Simulation summary

PET-OMat-S (machine-learned potential) run on orthorhombic CuAg3TiTe4 (I222) finished: conventional cell volume (18 atoms) = 514.6 Å³
r2SCAN+D3(BJ) run on orthorhombic Mo2SSe3 (Pmm2) finished: conventional cell volume = 237.9 Å³, number of formula units Z = 2
r²SCAN run on monoclinic CaBi2ZrS6 (P21/m) finished: conventional cell volume (20 atoms) = 457.6 Å³, volume per atom = 22.88 Å³
HSE run on triclinic CsZnInBr5Cl (P1) finished: conventional cell volume (Z = 1) = 332.2 Å³
GGA-PBE run on L21 Ru2FeSi finished: conventional cell volume (Z = 4) = 205.7 Å³, volume per atom = 12.86 Å³
r²SCAN run on orthorhombic BaCaSnO4 (Cmcm) finished: conventional cell volume (Z = 4) = 423.3 Å³
HSE run on tetragonal ZrPt2Ni (P4/mmm) finished: conventional cell volume = 60.37 Å³, number of atoms in the cell = 4
r²SCAN run on tetragonal LaRuRhP2 (I-4m2) finished: conventional cell volume (Z = 2) = 179.0 Å³
HSEsol run on Be2SiO4 (R-3) finished: conventional cell volume (hexagonal axes, Z = 18) = 1090 Å³, volume per atom = 8.650 Å³
PET-OMAD-S (machine-learned potential) run on NaSnSb (P63mc) finished: conventional cell volume (Z = 2) = 186.2 Å³, volume per atom = 31.04 Å³
GGA-PBEsol run on orthorhombic Mn2Fe4PtNi5 (Pmm2) finished: conventional cell volume (Z = 1) = 135.3 Å³, volume per atom = 11.27 Å³
r²SCAN run on tetragonal RbBaF3 (P4/nmm) finished: conventional cell volume = 196.6 Å³, number of atoms in the cell = 10
r2SCAN+rVV10 run on rhombohedral TlScS2 (R-3m) finished: conventional cell volume (hexagonal axes, 12 atoms) = 274.4 Å³
HISS+SOC run on orthorhombic Ga3Al5 (Cmmm) (remark: doubtful: it relaxed to a cell whose proportions differ from the given one's by over 8%) finished: conventional cell volume (16 atoms) = 264.6 Å³
EAM (force field) run on W (Fd-3m) finished: conventional cell volume = 406.3 Å³, number of atoms in the cell = 24
HSE12 run on ErCoAg (Imma) (remark: doubtful) finished: conventional cell volume (Z = 4) = 239.2 Å³, volume per atom = 19.93 Å³
BLYP run on hexagonal MoN (P63/mmc) finished: conventional cell volume = 84.62 Å³, number of formula units Z = 4
PET-OMat-S (machine-learned potential) run on tetragonal Ta3TiC4 (P4/mmm) finished: conventional cell volume = 88.05 Å³, number of formula units Z = 1
r²SCAN run on cubic LiMg2Cd (Fm-3m) finished: conventional cell volume = 317.3 Å³, number of formula units Z = 4, volume per atom = 19.83 Å³
r2SCAN+rVV10 run on monoclinic Cs3InGa2S6 (C2/c) finished: conventional cell volume (48 atoms) = 1502 Å³
GGA-PBEsol run on ScBN2 (P3m1) finished: conventional cell volume = 39.97 Å³, number of formula units Z = 1
HSE run on Au3Cu (P63/mmc) finished: conventional cell volume (8 atoms) = 130.5 Å³, volume per atom = 16.31 Å³
r2SCAN+rVV10 run on Cs3TlCe2S6 (C2/m) finished: conventional cell volume = 751.7 Å³, number of atoms in the cell = 24
MACE-MPA-0 (machine-learned potential) run on trigonal Zn5HgTe6 (P3m1) finished: conventional cell volume = 371.8 Å³, number of atoms in the cell = 12
PBE+D4 run on hexagonal AuSe (P63/mmc) finished: conventional cell volume (4 atoms) = 83.22 Å³
HSE run on orthorhombic LiCuSiS3 (C2221) finished: conventional cell volume (Z = 4) = 444.2 Å³
GGA-PBE run on monoclinic YLuSi2O7 (C2) finished: conventional cell volume (22 atoms) = 285.7 Å³
rev-vdW-DF2 run on orthorhombic YTeI (Pmmn) finished: conventional cell volume (Z = 2) = 228.5 Å³, volume per atom = 38.08 Å³
r2SCAN+rVV10 run on orthorhombic Cu2CdSnS4 (Fmm2) finished: conventional cell volume (32 atoms) = 669.1 Å³
rigid-ion Morse (force field) run on tetragonal Zr3GeO8 (P-4m2) (remark: doubtful) finished: conventional cell volume = 127.0 Å³, number of formula units Z = 1
GGA-PBEsol run on orthorhombic TaWN2 (Cmc21) finished: conventional cell volume = 165.3 Å³, number of atoms in the cell = 16
LDA run on MoTe2 (C2/m) finished: conventional cell volume = 300.7 Å³, number of atoms in the cell = 12